Q: What does r2SCAN+rVV10 give for tetragonal CH<sub>3</sub>NdO<sub>7</sub>S in P4<sub>3</sub>, No. 78?
A: The single-crystal elastic constant C16 is 4.0 GPa.

Task: estimate the r2SCAN meta-GGA result for monoclinic Cd<sub>2</sub>Hf<sub>2</sub>Pt<sub>3</sub> in Cm, No. 8.
Answer: unit-cell parameter a 7.912 Å, length of lattice vector b 4.572 Å, length of lattice vector c 7.833 Å, ρ<sub>calc</sub> 14.52 g/cc, mean nearest-neighbour distance 2.746 Å and mean Cd–neighbor distance (11 nearest neighbors) 2.984 Å

Q: What does r2SCAN meta-GGA give for orthorhombic B<sub>3</sub>TiW in Cmcm, No. 63?
A: The shear modulus of elasticity is 247 GPa, the E-modulus is 584 GPa, the ν is 0.18, the ρ<sub>calc</sub> is 9.51 g/cc, the hydrostatic bulk modulus is 304 GPa and the elastic anisotropy index Aᵁ is 0.12.

Q: What does HSE06 hybrid DFT give for interstitial H in SrCrO4 in I41/a?
A: The E(+/0) - E<sub>VBM</sub> is 2.22 eV and the E<sub>CBM</sub> - E(+/0) is 1.63 eV.

Q: What does r2SCAN meta-GGA give for B20 MnSi in P2<sub>1</sub>3, No. 198?
A: The net magnetic moment μ is 1.01 μ_B/atom.
Experimentally, it has a saturation moment per atom of 0.2 μB (B20, spontaneous moment per Mn; helimagnetic in zero field).

Q: What does r2SCAN meta-GGA give for Ba2Ti6O11N2 in Cm?
A: The energy separation ΔE to the next valence band is 0.12 eV.

Q: What does r2SCAN meta-GGA give for Ba2Pd3P3 in Immm?
A: The free-carrier plasma energy without interband screening is 3.15 eV, the minimum unscreened plasma energy over polarizations is 2.37 eV, the energy of the lowest-lying plasmon is 12.70 eV, the percentage of solar radiation absorbed by an opaque slab is 57 %, the daylight transmittance of a 10 nm film is 44 % and the width of the hyperbolic region is 0.00 eV.

Q: What does DFT (PBEsol) give for monoclinic Li<sub>2</sub>O<sub>3</sub>Pt in C2/m, No. 12?
A: The lowest zone-center optical phonon frequency (negative if imaginary) is 147.1 cm^-1, the one-third of the trace of the high-frequency dielectric tensor is 5.466 and the isotropically averaged refractive index n(λ → ∞) is 2.338.

Q: What does HSE06 hybrid DFT give for F incorporated on the Se sublattice in tetradymite-type Bi<sub>2</sub>SeTe<sub>2</sub> (remark: further charges may be stable)?
A: The E(+/0) - E<sub>VBM</sub> is 0.71 eV and the E<sub>CBM</sub> - E(+/0) is 0.00 eV.

Q: What does r2SCAN meta-GGA give for orthorhombic Ag<sub>2</sub>In<sub>9</sub>La<sub>3</sub> in Immm, No. 71?
A: The σ<sub>abs</sub>/V for a small spherical nanoparticle in water at λ = 400–700 nm is 13 μm²/μm³ and the σ<sub>abs</sub>/V for a small spherical nanoparticle in water at λ = 700–1350 nm is 4.3 μm²/μm³.

Task: estimate the r2SCAN meta-GGA result for Ca2Rh3GaGe4 in P-4m2.
Answer: real dielectric function ε<sub>1</sub>(633 nm) -5.3 and imaginary dielectric function ε<sub>2</sub>(633 nm) 10

Q: What does HSE06 hybrid DFT give for rhombohedral Al<sub>2</sub>MgSe<sub>4</sub> in R-3m, No. 166?
A: The calculated smallest valence-to-conduction band separation at the same k-point is 2.05 eV.

Task: estimate the r2SCAN+D3(BJ) result for In2AlGaSe6 in R3m (-1.5% uniaxial strain along [11-20]).
Answer: orientationally averaged effective hole mass (harmonic average) 0.682 m_e, E(ε) − E(0) 1.613 meV per atom and σ<sub>uniaxial</sub> (tensile > 0) -1.337 GPa

Q: What does r2SCAN meta-GGA give for tetragonal AlFe<sub>6</sub>Ge in P4/mmm, No. 123 (remark: metallic, and in good metals electrons carry most of the heat)?
A: The carrier thermal conductivity LσT at 300 K calculated with PBEsol is 41 W/m-K, the ratio of bulk modulus to shear modulus is 2.44, the speed of longitudinal sound waves is 5.82 km s⁻¹, the speed of sound (transverse waves) is 3.00 km s⁻¹, the average sound speed v<sub>avg</sub> is 3.36 km s⁻¹, the Θ<sub>D</sub> is 435 K and the κ<sub>min</sub> is 1.2 W/m-K.

Q: What does revPBE give for tetragonal Si<sub>3</sub>V<sub>5</sub> in I4/mcm, No. 140?
A: The net magnetic moment μ is 0.00 μ_B/atom.

Task: estimate the r2SCAN+rVV10 result for monoclinic C<sub>6</sub>H<sub>8</sub>N<sub>2</sub>O in P2<sub>1</sub>/c, No. 14.
Answer: hole effective mass at 5° from the a axis 2.1 m_e, hole effective mass m<sub>h</sub>* at 5° from the (001) normal 12 m_e and b-axis hole mass m<sub>h</sub>,b 37 m_e